GaSc₃Se₄Te₂ (#5) by PET-OMAD-S (machine-learned potential) → volume 26 Å³ per atom
CoLa₂Ni (#11) by r2SCAN → volume 24 Å³ per atom
Ba2CrOsO6 (Fm-3m) by r2SCAN → volume 13 Å³ per atom
CuMgO₄Ti (#74) by r²SCAN+U → volume 11 Å³ per atom